DFT results

According to r2SCAN+rVV10, with faces that a learned potential relaxed and DFT didn't, CuAlSnS4 in #74 has a formation energy of a 5 nm particle, from slabs that a learned potential relaxed and DFT didn't of -0.688 eV per atom.